First-principles data

r2SCAN+rVV10 predicts that Dy6FeSb2 in P-62m has a 5d-projected electron count per Dy site in the occupied bands of 2.2, a centroid of the occupied Dy 5d PDOS (EF = 0) of -1.72 eV, a 3d-projected electron count per Fe site in the occupied bands of 6.7, a centroid of the occupied Fe 3d PDOS (EF = 0) of -2.57 eV, a 5s-projected electron count per Sb site in the occupied bands of 1.5 and a centroid of the occupied Sb 5s PDOS (EF = 0) of -9.84 eV.
r2SCAN+rVV10 with HSE06 band edges gives hexagonal CdSe(11-20) grown on ferroelectric orthorhombic ZrO2(100) a hole barrier from CdSe into ZrO2 of 2.21 eV and an electron barrier from ZrO2 into CdSe of -1.83 eV.
r2SCAN+rVV10 predicts that SiBr3 in C2/m has a single-crystal elastic constant C44 of 2.7 GPa, a single-crystal elastic constant C55 of 4.0 GPa, a single-crystal elastic constant C66 of 6.7 GPa, a single-crystal elastic constant C15 of 1.0 GPa, a single-crystal elastic constant C25 of 0.0 GPa and a single-crystal elastic constant C35 of -0.7 GPa.
r2SCAN, from the Fermi surface predicts that WRh in Pmma has an average Drude plasma frequency of 6.73 eV.
r2SCAN gives Ru2PdGa3 in Cmmm a single-crystal elastic constant C11 of 335 GPa, a single-crystal elastic constant C12 of 153 GPa, a single-crystal elastic constant C13 of 152 GPa, a single-crystal elastic constant C22 of 303 GPa, a single-crystal elastic constant C23 of 137 GPa and a single-crystal elastic constant C33 of 325 GPa.
r2SCAN predicts that Mg2Ir2Ge3 in C2/m has a ρ × λ (worst axis) of 26.0 ×10⁻¹⁶ Ω m².
HSE06 predicts that the (01-1) surface of ZnP4O11 in P-1 (ending in O (out of 3 O) over 2 O (out of 3 O) and O, from the bulk band edges) has a surface electron affinity (EA) of 3.54 eV.
r2SCAN predicts that BaZn2F6 in P-31m has a theoretical min. direct gap of 5.56 eV.